Computed values

NbWCN [Amm2, No. 38] was studied in HSE06, where its computed band gap equals 0.00 eV.
Within r2SCAN, Lu12MnTa3O28 [C2, No. 5] (remark: the magnetic order is undecided) is found to have a total magnetic moment per atom of 0.05 μB/atom.
Within r²SCAN+rVV10, NiSbTe3 [C2/m, No. 12] is found to have an optical dielectric constant (real part, 633 nm) of 0.09 and an imaginary relative permittivity (2nk) at 633 nm of 24.
Ti2BS [P6_3/mmc, No. 194] (spin-orbit: if heavy) was studied in phonons alone in r²SCAN, at 300 K, where its phonon contribution to the electrical resistivity at 300 K at the r2SCAN level, with any spin-orbit coupling (SOC) correction included equals 25.47 μΩ-cm and its electronic mean free path ℓ at T = 300 K from r²SCAN, with any spin–orbit coupling correction included equals 5.3 nm.
Within r2SCAN, PtSnO4 [P2/m, No. 10] is found to have a computed Eg (direct) of 0.46 eV and a computed band gap with SOC of 0.52 eV.
Within r2SCAN, AgMg3(CO3)4 [C2] is found to have a Vzz at the Ag nucleus of -11.0 ×10²¹ V/m² and an EFG asymmetry (Ag) of 0.57.
Bi2MnF8 [C2/m, No. 12] was studied in r²SCAN+U, where its bulk/shear modulus ratio equals 3.56, its longitudinal wave velocity equals 4.29 km s⁻¹, its transverse speed of sound equals 1.94 km s⁻¹, its mean sound speed equals 2.19 km s⁻¹, its Debye temperature (ΘD) equals 283 K and its minimum lattice contribution to the thermal conductivity equals 0.86 W m⁻¹ K⁻¹.
Within r2SCAN, B occupying the Si site at the SiO2/Si(110) boundary, abrupt model (2D concentration of 0.8×10¹⁴ atoms per cm²) (remark: a nearly equal site gives another shift; an idealized interface; this method failed its lab check) is found to have an interface segregation energy E_seg with respect to bulk Si of -0.05 eV.
Within PBEsol, V7Co [Pm-3] is found to have a volume per atom of 12.6 A^3/atom.
FrNa5As2 [Immm, No. 71] was studied in r²SCAN+rVV10, where its hull distance equals 33 meV per atom, its mass density equals 3.08 g/cc and its formation enthalpy with spin-orbit coupling equals -0.488 eV per atom.
A Gd_Ta center in B-Ta2O5 was studied in HSE06 (remark: further charges may be stable), where its zero-phonon line (ZPL) for electron capture at q = -1 equals 3.52 eV, its reorganisation energy λ for electron capture by a centre of charge -1 equals 1.61 eV, its mean phonon energy Eph for capture of an electron by the -1 charge state equals 51 meV, its lower-bound Huang-Rhys factor for capture of an electron by the defect with charge -1 equals 31.3, its classical NMP barrier (e⁻ capture, initial charge state -1) equals 0.57 eV and its vertical emission energy for radiative electron capture by the -1 state equals 1.91 eV.
Within r2SCAN, a thin (001)-oriented layer of IrNiO4 (≈10-Å-thick layer, indices in the ordered crystal's lattice basis) is found to have a density of states within about 0.2 eV of the Fermi energy of 0.457 states/eV per atom, a spin polarization around the Fermi energy of 22.36 % and a maximum site-projected spin moment of 1.059 μ_B.
Cs2BaCd2Se4 [C2/m] was studied in vdW-DF-cx (remark: doubtful: it includes the strain energy of another functional's geometry), where its formation energy equals -1.33 eV per atom.
Within r2SCAN, Li6OsN4 [P4_2/nmc, No. 137] is found to have a total magnetic moment per atom of 0.00 μB/atom.
Within r²SCAN+rVV10, Ag3NbSe4 [P-43m, No. 215] is found to have a formation energy of -0.44 eV per atom.
MoAlO2 [R-3m, No. 166] was studied in PET-MAD-S 1.6 (machine-learned potential) (remark: without LO-TO splitting), where its ω_max(Γ) equals 713 1/cm.
Within HSE06 + spin-orbit coupling, holes in Ga2GeO4 [Ama2, No. 40] is found to have a Seebeck coefficient S at T = 600 K and doping concentration 1e+18 cm⁻³ of 772 uV/K, a Seebeck coefficient S at T = 600 K and doping concentration 1e+19 cm⁻³ of 573 uV/K, a Seebeck coefficient S at T = 600 K and doping concentration 1e+20 cm⁻³ of 375 uV/K and a Seebeck coefficient S at T = 600 K and doping concentration 1e+21 cm⁻³ of 180 uV/K.
Within r²SCAN+rVV10, Ba3GeO [Imma, No. 74] is found to have a mean atoms-in-molecules (AIM) charge on Ba of 1.21 e, a mean atoms-in-molecules (AIM) charge on Ge of -2.14 e and a mean atoms-in-molecules (AIM) charge on O of -1.49 e.
RuOsBe2Ge2 [Amm2, No. 38] (temperature: 300) was studied in Boltzmann equation in PET-MAD, on a structure that the potential relaxed and DFT didn't, where its orientationally averaged κph at T = 300 K from the BTE with MLIP force constants equals 13.27 W m⁻¹ K⁻¹, its BTE-calculated κ_latt in the direction of easiest heat flow at 300 K (ML interatomic potential) equals 15.84 W m⁻¹ K⁻¹, its lowest principal lattice thermal conductivity (LTC) at 300 K from a phonon BTE calculation with a machine learning potential (MLP) equals 11.75 W m⁻¹ K⁻¹, its ratio of maximum to minimum directional lattice thermal conductivity at 300 K from the Boltzmann transport equation with a machine learning interatomic potential equals 1.35, its average isotopically pure lattice thermal conductivity at 300 K (BTE, machine-learning potential) equals 14.28 W m⁻¹ K⁻¹ and its average phonon broadening relative to mode frequency at 300 K from the BTE with a machine-learning force field equals 0.59 %.
Ge2MoTe4 [C2/m, No. 12] was studied in LDA (remark: doubtful: it relaxed to a cell whose proportions differ from the given one's by over 8%), where its density of states within about 0.2 eV of the Fermi energy equals 0.534 states/eV per atom.
Within the study of a defect (r²SCAN, against HSE06's band edges), a Si_N center in Mg8ZnN6 [P6_3/mcm, No. 193] is found to have a defect formation energy at mid-gap under the most favorable growth conditions of 7.43 eV.
Within r2SCAN, Sc4AgZn2Ga [R-3m] is found to have a L* of 74, an a* of 2, a CIE b* of 0.00 and a C* value in CIELAB color space of 2.
YPd5Se [P4/mmm, No. 123] (+3% strain along [001], no Poisson relaxation) was studied in PBEsol, where its density of states within about 0.2 eV of the Fermi energy equals 0.460 states/eV per atom, its strain-induced change in total energy equals 7.884 meV per atom and its longitudinal stress in uniaxial tension (+) or compression (−) equals 5.074 GPa.
V6AlSn [P-3, No. 147] was studied in MS-PBEl (remark: doubtful: it includes the strain energy of another functional's geometry), where its formation energy equals -0.14 eV per atom.